crystal	symmetry	theory	result
alpha-cristobalite-like CO2	P41212	SevenNet-l3i5+D3(BJ) (machine-learned potential)	unit cell volume (12 atoms) 93.37 Å³; volume per atom 7.781 Å³
Co	No. 225	DFT-PBEsol	unit cell volume 41.61 Å³; number of atoms in the cell 4; volume per atom 10.40 Å³
η-AuSn4	No. 68	r²SCAN+SOC	unit cell volume (20 atoms) 508.1 Å³; volume per atom 25.40 Å³
V2O5	Pmna	r²SCAN+rVV10	unit cell volume 170.4 Å³; number of formula units Z 2
double perovskite Ba2InTaO6	-	DFT (r2SCAN)	unit cell volume (40 atoms) 574.7 Å³
CoSbF6	No. 148	r²SCAN+U+rVV10	unit cell volume (hexagonal axes, 96 atoms) 1287 Å³
La2PtCuGe2	No. 187	DFT-PBEsol	unit cell volume (6 atoms) 131.6 Å³; volume per atom 21.93 Å³
SrZrO2Te	No. 123	DFT-PBE	unit cell volume (5 atoms) 108.8 Å³; volume per atom 21.75 Å³
NbW	No. 65	DFT-PBEsol	unit cell volume (4 atoms) 65.67 Å³
ZrSn2S5Se	No. 156	HSE06+D3(BJ)	unit cell volume (9 atoms) 197.0 Å³
CaAg2P2	No. 139	SevenNet-l3i5 (machine-learned potential)	unit cell volume 191.1 Å³; number of atoms in the cell 10
SrH4O2Cl2	No. 12	vdW-DF-C09	unit cell volume 281.9 Å³; number of formula units Z 2; volume per atom 15.66 Å³
Ba3Ti2SnO9	Cmmm	WC	unit cell volume 394.5 Å³; number of atoms in the cell 30
V2MnIr3	No. 65	DFT (r2SCAN)	unit cell volume 164.5 Å³; number of atoms in the cell 12
ordered Mg0.25Hg0.75S0.5Te0.5	No. 160	r²SCAN+rVV10	unit cell volume (hexagonal axes, 24 atoms) 711.0 Å³; volume per atom 29.62 Å³
LaZrSb	No. 129	r²SCAN+rVV10	unit cell volume 168.5 Å³; number of formula units Z 2
Ge2TeI2	No. 166	rev-vdW-DF2	unit cell volume (hexagonal axes) 483.3 Å³; number of atoms in the cell 15; volume per atom 32.22 Å³
Zr2FeSi2	No. 12	MACE-MPA-0 (machine-learned potential)	unit cell volume 320.5 Å³; number of atoms in the cell 20
Ta2V3Cr	R-3m	DFT (r2SCAN)	unit cell volume (hexagonal axes, 18 atoms) 262.8 Å³
ordered W0.5Mo0.5Si2	No. 123	optB86b-vdW	unit cell volume 81.45 Å³; number of atoms in the cell 6
AlTaN2	P63/mmc	hybrid DFT (HSE06)	unit cell volume 74.72 Å³; number of formula units Z 2; volume per atom 9.340 Å³
Cu3Te	No. 221	DFT (r2SCAN)	unit cell volume (4 atoms) 59.73 Å³
Sr2ScGaTe5	No. 36	r²SCAN+rVV10	unit cell volume (36 atoms) 1145 Å³
CaMn2Sb2	No. 164	r²SCAN+rVV10	unit cell volume 129.8 Å³; number of formula units Z 1